We ran HSE06 on BeGaSiN3 in Cc and found that its calculated smallest direct gap is 5.80 eV, its calculated band gap with SOC is 5.80 eV, its calculated density is 4.46 g/cc and its energy relative to the most stable decomposition products is 31 meV/atom.

When the (11-20) surface of barium zinc germanide (BaZnGe) in P63/mmc (4.4 Å film) is calculated with HSE06, the calculated minimum direct band gap is 0.864 eV.